Calculations on AmAsO4 (I41/a) with DFT (r2SCAN) yield a dNN(As–O) of 1.70 Å and a dNN(Am–O) of 2.45 Å. With r2SCAN+U, we obtain for Li4Y3VO8 (C2) a dNN(Li–O) of 1.99 Å, a dNN(V–O) of 2.04 Å and a dNN(Y–O) of 2.17 Å.